Formula & Space group & System & Functional & E_onset (α = 10 μm⁻¹) [eV] & Reflectance R at λ = 589 nm [%] & Index of refraction n for 589 nm light & 589 nm extinction coefficient & Index of refraction n for 193 nm light & 193 nm extinction coefficient \\
\hline
AgAlGeS4 & I-4 & +2% uniaxial strain along [001], other dimensions held & SCAN0 & 4.391 & 16.55 & 2.372 & 0.000 & 2.833 & 1.143 \\
Cu2HfSSe2 & C2/m & - & DFT-r2SCAN & 1.934 & 34.47 & 3.720 & 0.655 & 2.136 & 1.620 \\
hexagonal Cs₂Zn₂AsP & P6̄m2 & - & DFT-PBEsol & 1.480 & 33.51 & 3.407 & 1.037 & 1.383 & 1.669 \\
tetragonal YZnAsO & P4/nmm & - & DFT-r2SCAN & 2.696 & 31.20 & 3.531 & 0.010 & 1.228 & 1.889 \\